{"compound": "triclinic Sr5Cr3F19", "space_group": "P1, triclinic", "method": "r2SCAN+U", "cell volume per atom [Å³ per atom]": 14.2}
{"compound": "monoclinic Cs2BaCdAs2", "space_group": "C2, monoclinic", "method": "PBEsol", "cell volume per atom [Å³ per atom]": 37.2}